Calculated properties

formula & symmetry & theory & result \\
\hline
Sr2Mg15In2 & R-3m, no. 166 & r2SCAN & Mg–Mg nearest-neighbor distance 3.01 Å; In–In nearest-neighbor distance 3.03 Å; NN Sr–In separation 3.59 Å \\
Li3Cr2PuS6 & C2/m, no. 12 & r2SCAN & NN Cr–S separation 2.46 Å; NN Li–S separation 2.48 Å; NN Pu–S separation 2.72 Å \\
Rb3SnS3 & C2/m, no. 12 & r²SCAN+rVV10 & NN Sn–S separation 2.40 Å; NN Rb–S separation 3.22 Å \\
La6Ga2C & P21/c, no. 14 & r2SCAN & NN La–C separation 2.59 Å; NN La–Ga separation 3.11 Å \\
Cs4ZrTe4 & P42/nmc, no. 137 & r²SCAN+rVV10 & NN Zr–Te separation 2.74 Å; NN Cs–Te separation 3.85 Å \\
Mg8RhIr2 & Immm & r2SCAN & Mg–Mg nearest-neighbor distance 2.71 Å; NN Mg–Ir separation 2.72 Å; NN Mg–Rh separation 2.80 Å \\
LaMgZn17 & R3m, no. 160 & r2SCAN & Zn–Zn nearest-neighbor distance 2.56 Å; NN Mg–Zn separation 2.98 Å; NN La–Zn separation 3.18 Å \\
MgPd5Au6 & Immm, no. 71 & r2SCAN & NN Pd–Au separation 2.80 Å; NN Mg–Pd separation 2.83 Å \\
CsCl-type NpAs & Pm-3m & r2SCAN & NN Np–As separation 3.10 Å \\
Lu2Ta2O7 & Fd-3m, no. 227 & r2SCAN & NN Ta–O separation 2.05 Å; NN Lu–O separation 2.20 Å \\
Ba2Np3Se8 & C2/m, no. 12 & r²SCAN+rVV10 & NN Np–Se separation 2.78 Å; NN Ba–Se separation 3.20 Å \\
TlBC4N4 & I41/a & r2SCAN & NN C–N separation 1.15 Å; NN B–C separation 1.58 Å; NN Tl–N separation 3.00 Å \\